First-principles data

DFT-r2SCAN predicts that Ga2GeO5 in Pnnm has a hole mass along the b-axis of 3.0 m₀, a hole effective mass along [100] of 6.2 m₀ and a mh* (∥ c) of 17 m₀.
HSE06 + SOC predicts that hole carriers in AgBaF5 in P-1 has a thermoelectric power at 600 K and a carrier density of 1e+18 cm⁻³ of 783 μV K⁻¹, a thermoelectric power at 600 K and a carrier density of 1e+19 cm⁻³ of 584 μV K⁻¹, a thermoelectric power at 600 K and a carrier density of 1e+20 cm⁻³ of 386 μV K⁻¹ and a thermoelectric power at 600 K and a carrier density of 1e+21 cm⁻³ of 183 μV K⁻¹.